We ran DFT (PBEsol) on orthorhombic ordered BaSn0.5Ge0.5 (space group Amm2, no. 38) and found that its unit cell volume (8 atoms) is 279.1 Å³.
When cubic InRhBa (space group P2_13, no. 198) is calculated with r2SCAN meta-GGA, the unit cell volume (Z = 4) is 359.5 Å³.
We ran r2SCAN+U on CaNi3(CO3)4 (space group R32) and found that its unit cell volume (hexagonal axes, 60 atoms) is 598.8 Å³.
We ran r2SCAN meta-GGA on monoclinic Al7InAu8Na2 (space group C2, no. 5) and found that its unit cell volume is 757.8 Å³, its number of formula units Z is 2 and its volume per atom is 21.05 Å³.
We ran PBE+U on NaYMnO4 (space group Pbcm) and found that its unit cell volume (28 atoms) is 342.2 Å³.
We ran HSE06 hybrid DFT on tetragonal Hg2STe (space group I-42d, no. 122) and found that its unit cell volume is 485.3 Å³ and its number of formula units Z is 4.
We ran r2SCAN meta-GGA on Hf3PdAl3Ge2 (space group P-62m) and found that its unit cell volume (Z = 1) is 153.7 Å³ and its volume per atom is 17.08 Å³.
When triclinic Ac5Sb4F3 (space group P-1, no. 2) is calculated with r2SCAN meta-GGA, the unit cell volume is 752.4 Å³ and the number of formula units Z is 2.
We ran r2SCAN meta-GGA on Zn3(PO4)2 (space group P21/c) and found that its unit cell volume is 290.7 Å³, its number of atoms in the cell is 26 and its volume per atom is 11.18 Å³.
We ran r2SCAN+rVV10 on monoclinic BiCs2SbSe4 (space group P2_1, no. 4) and found that its unit cell volume (Z = 2) is 573.4 Å³.
We ran DFT (PBEsol) on orthorhombic Sn2InAg7Au2 (space group Amm2, no. 38) and found that its unit cell volume (24 atoms) is 445.7 Å³.
We ran r2SCAN+rVV10 on orthorhombic PrFe(CN)6·4H2O (space group Cmcm, no. 63) and found that its unit cell volume (104 atoms) is 1299 Å³ and its volume per atom is 12.49 Å³.
We ran r2SCAN meta-GGA on orthorhombic CuTi5 (space group Cmmm, no. 65) and found that its unit cell volume (Z = 2) is 194.0 Å³ and its volume per atom is 16.17 Å³.
When tetragonal VZn2Se4 (space group I-4, no. 82) is calculated with r2SCAN meta-GGA, the unit cell volume (Z = 2) is 339.7 Å³.
When A15 V3Pd (space group Pm-3n) is calculated with SevenNet-l3i5 (machine-learned potential), the unit cell volume is 111.6 Å³ and the number of formula units Z is 2.
When orthorhombic GaSc2YN4 (space group Pmm2, no. 25) is calculated with DFT-LDA, the unit cell volume is 111.3 Å³ and the number of formula units Z is 1.